Simulation summary

Compound, Space group, Case, Functional, Result
CaNi4Ir, Cmmm, -, r²SCAN, ratio of absorption cross-section to particle volume for a small sphere suspended in water at wavelengths of 400 to 700 nm 15 μm²/μm³; ratio of absorption cross-section to particle volume for a small sphere suspended in water at wavelengths of 700 to 1350 nm 4.2 μm²/μm³
TiHfCd2O6, #146, -3% uniaxial strain along [0001], HSE, atomic volume 12.3 A^3/atom